Simulation summary

| Crystal | Functional | Valence offset (film less substrate) [eV] | Conduction offset (film less substrate) [eV] |
|---|---|---|---|
| film of NaBiO3(0001) on tetragonal BaTiO3(100) | r2SCAN+rVV10 with HSE06 band edges | -1.50 | -2.14 |
| film of AgAlSe2(101) on SnSe(010) [Cmcm] | r2SCAN+rVV10 with HSE06 band edges | -0.644 | 1.18 |
| P4/nmm LaOF(001) on Im-3 IrP3(100) | r2SCAN+rVV10 with HSE06 band edges | -2.40 | 3.30 |
| P21/m ZrSe3(001) on Ibam Ba2ZnBi2(011) | r2SCAN+rVV10 with HSE06 band edges | -1.34 | -0.43 |